Simulation summary

## B2 ZnCu
PBEsol results
volume of the conventional unit cell: 24.76 Å³
number of atoms in the cell: 2

## Au2La3 [I4/mmm]
HSE06 results
volume of the conventional unit cell: 293.1 Å³
number of formula units Z: 2

## TlLiSSe [Cc]
HSE06 results
volume of the conventional unit cell (Z = 4): 406.3 Å³

## W5Mo2C7 [Cm]
PBE results
volume of the conventional unit cell (28 atoms): 293.8 Å³